DFT results

Task: estimate the r²SCAN+rVV10 result for orthorhombic Ca2Si.
Answer: mass density 2.20 g cm⁻³, decomposition energy ΔEd (compound minus competing phases) -44 meV atom⁻¹ and crystal binding energy relative to isolated atoms 3.64 eV atom⁻¹
When it is measured, the density is 2.17 g/cm³ (PbCl2 type).

Q: What does optB86b-vdW give for TaTe (P6_3/m)?
A: The mass density is 9.25 g cm⁻³ and the electronic density of states at the Fermi level N(EF) is 1.041 per eV per atom.

Task: estimate the r2SCAN result for CaMg2As2 (P-3m1).
Answer: mass density 3.40 g cm⁻³, decomposition energy ΔEd (compound minus competing phases) -107 meV atom⁻¹ and crystal binding energy relative to isolated atoms 3.39 eV atom⁻¹
As measured, it has a density of 3.4 g/cm³ (Al2CaSi2 type, X-ray density).

Task: estimate the r2SCAN result for CaMg3Cd2P4 (P-3m1).
Answer: mass density 3.67 g cm⁻³, decomposition energy ΔEd (compound minus competing phases) 13 meV atom⁻¹ and crystal binding energy relative to isolated atoms 3.05 eV atom⁻¹

Task: estimate the r²SCAN+rVV10 result for CsCu(OH)3 (Cmcm).
Answer: mass density 3.95 g cm⁻³, decomposition energy ΔEd (compound minus competing phases) 77 meV atom⁻¹ and crystal binding energy relative to isolated atoms 3.69 eV atom⁻¹

Task: estimate the r2SCAN result for Bi2Se3 (R-3c).
Answer: mass density 6.91 g cm⁻³, decomposition energy ΔEd (compound minus competing phases) 65 meV atom⁻¹ and crystal binding energy relative to isolated atoms 2.80 eV atom⁻¹
Experiment gives Bi2Se3 (R-3m) a density of 7.51 g/cm³ (298 K) and a cohesive energy of 2.62 eV per atom (heats of formation).

Task: estimate the r²SCAN+rVV10 result for skippenite (Bi2TeSe2).
Answer: mass density 7.55 g cm⁻³, decomposition energy ΔEd (compound minus competing phases) 41 meV atom⁻¹ and crystal binding energy relative to isolated atoms 2.95 eV atom⁻¹
In experiments on it, the density is 7.94 g/cm³ (skippenite, calculated from X-ray cell).

Task: estimate the r2SCAN result for cubic fluoroperovskite RbBeF3.
Answer: mass density 4.56 g cm⁻³, decomposition energy ΔEd (compound minus competing phases) 415 meV atom⁻¹ and crystal binding energy relative to isolated atoms 4.40 eV atom⁻¹